Calculated properties

Calculations on La₂ZrS₅ (lanthanum zirconium sulfide) in Pnma, orthorhombic with PBE yield a conventional cell volume (Z = 4) of 709.1 Å³ and a volume per atom of 22.16 Å³.
Calculations on Sc₅Se₈ (scandium selenide) in C2/m, monoclinic with r2SCAN+rVV10 yield a conventional cell volume (Z = 2) of 636.0 Å³ and a volume per atom of 24.46 Å³.
Calculations on AgCuAl₄ intermetallic in P4/mmm, tetragonal with SevenNet-l3i5 (machine-learned potential) yield a conventional cell volume of 107.4 Å³ and a number of atoms in the cell of 6.
Calculations on PuGa intermetallic in P4/mmm, tetragonal with LDA (remark: not the ground state) yield a conventional cell volume of 37.27 Å³ and a number of atoms in the cell of 2.
With PET-OMat-S (machine-learned potential), we obtain for Ta₄Co₆RuCu intermetallic in Cm, monoclinic a conventional cell volume of 316.2 Å³ and a number of formula units Z of 2.
Calculations on NaInCl₄ (sodium tetrachloroindate) in P3m1, trigonal with LDA yield a conventional cell volume (Z = 1) of 135.1 Å³.
Calculations on Sr₂AuIn₂ intermetallic in C2/m, monoclinic with r2SCAN yield a conventional cell volume (20 atoms) of 605.4 Å³.
With PBE+U, we obtain for CuCo2O4 in Imma a conventional cell volume of 280.0 Å³ and a number of atoms in the cell of 28.
Calculations on Cu₂MgThSe₄ (copper magnesium thorium selenide) in Pm, monoclinic with r2SCAN yield a conventional cell volume (8 atoms) of 185.5 Å³.
Calculations on NbZrV₂Si₄ (niobium zirconium vanadium silicide) in Pmm2, orthorhombic with PBEsol yield a conventional cell volume (Z = 1) of 118.7 Å³ and a volume per atom of 14.84 Å³.
With r2SCAN+rVV10, we obtain for K2CdSnTe4 in I-42m a conventional cell volume (16 atoms) of 541.6 Å³.
Calculations on Ga2SeS in Pmn21 with r2SCAN+D3(BJ) yield a conventional cell volume of 370.0 Å³ and a number of formula units Z of 4.
Calculations on TlAgI2 in I4/mcm with HSE06+D3 yield a conventional cell volume (Z = 4) of 505.8 Å³.
Calculations on alpha-tin(II) oxide in P4/nmm, tetragonal with rev-vdW-DF2 yield a conventional cell volume (Z = 2) of 71.67 Å³.
Calculations on alpha-trisilicon tetranitride with GFN1-xTB (tight binding) yield a conventional cell volume (Z = 4) of 320.0 Å³.
With r2SCANh, we obtain for Be₁₅GeSi₁₆As₃₂ in I-4, tetragonal a conventional cell volume (128 atoms) of 2437 Å³ and a volume per atom of 19.04 Å³.